Computed values

compound  symmetry  method  result
BaSrSi  F-43m  LC-ωPBE  unit-cell volume 475.5 Å³; number of atoms in the cell 12
tetragonal lanthanum vanadate  -  DFT (r2SCAN)  volume of the unit cell (Z = 4) 364.7 Å³; volume per atom 15.20 Å³
triclinic cesium lead bromide  P-1, no. 2  r2SCAN+rVV10  cell volume V 800.6 Å³; number of formula units Z 4
tetragonal FeTl$_3$I$_2$F$_4$  P4/mmm, no. 123  DFT (r2SCAN)  unit cell volume (10 atoms) 237.4 Å³
MnFe2Pd2Ni7  Pmm2  DFT-PBEsol  conventional cell volume (12 atoms) 137.9 Å³
orthorhombic Zn$_5$Rb$_2$Sb$_4$  Cmcm, no. 63  DFT (r2SCAN)  unit cell volume 1177 Å³; number of formula units Z 4; volume per atom 26.76 Å³
Tc5Ge2As5  P-4n2  r2SCAN+rVV10  unit cell volume 769.0 Å³; number of atoms in the cell 48
tetragonal CrTiN  P4/nmm, no. 129  hybrid DFT (HSE06)  unit cell volume 60.50 Å³; number of atoms in the cell 6